DFT results

Crystal & Space group & Functional & Result \\
\hline
HfGeN2O & I4mm, No. 107 & SCAN+rVV10 & volume of the unit cell 149.9 Å³; number of formula units Z 2 \\
Te20O41 & P1 & r2SCAN meta-GGA & volume of the unit cell (Z = 1) 968.1 Å³; volume per atom 15.87 Å³ \\